Simulation summary

When Er4O3Br4 in Pmm2 is calculated with r2SCAN+rVV10, the first-neighbor distance r(Er–O) is 2.15 angstrom and the first-neighbor distance r(Er–Br) is 3.06 angstrom.
We ran r2SCAN on Al2NiLa3O9 in P-3m1 and found that its Curie point temperature is 195 K, its mean-field transition temperature TMF is 345 K, its θCW is 345 K and its magnon energy bandwidth is 274 meV.
When Zn16AuSc2 in R3m is calculated with r2SCAN, the ħω_p (intraband, unscreened) is 3.82 eV, the lowest-energy plasmon is 12.63 eV, the solar-weighted absorptance of an optically thick sample is 36 %, the daylight transmittance of a 10 nm film is 18 %, the hyperbolic spectral bandwidth Δ(ħω) is 0.00 eV and the average interband ε₂ between 800 and 2500 nm is 50.
When a film of MgF2(100) on SnSe(010) (Cmcm) is calculated with r2SCAN+rVV10 with HSE06 band edges, the valence band offset Ev(MgF2) − Ev(SnSe) is -7.02 eV and the conduction band offset Ec(MgF2) − Ec(SnSe) is 2.12 eV.
When C2H10ClN2O2P in P21 is calculated with r2SCAN+rVV10, the energy above the convex hull is 89 meV per atom, the cohesive energy (E_coh) is 3.94 eV/atom and the ρ is 1.73 g/cm^3.
When PaMnLiSe4 in Imma is calculated with r2SCAN+rVV10, the energy above the convex hull is 28 meV per atom, the cohesive energy (E_coh) is 4.57 eV/atom, the ρ is 5.79 g/cm^3 and the ΔHf (incl. SOC) is -1.328 eV/atom.
When Al2Co5Ti3 in P4/mmm is calculated with r2SCAN (remark: doubtful), the elastic stiffness coefficient c44 is 110.5 GPa, the Poisson's ratio (Voigt–Reuss–Hill average) is 0.246, the longitudinal acoustic velocity (polycrystalline average) is 6.927 km/s, the aggregate shear-wave velocity VS is 4.020 km/s and the θD from the mean sound velocity is 571.3 K.
We ran r2SCAN+rVV10 on Fm-3m TiC(100) on F-43m BN(110) (remark: this method failed a lab check: work of separation) and found that its work of separation is 0.450 J/m^2.